{"compound": "orthorhombic Ga1 Hf1", "space_group": "Pbcm, No. 57", "system": "O interstitial defect (Oᵢ)", "method": "DFT-r2SCAN", "binding energy of one added O atom [eV]": 3.33, "volume that one added O atom takes up [Å³]": 10.2, "change of the cell's net moment with one O atom added [μB]": 0.00}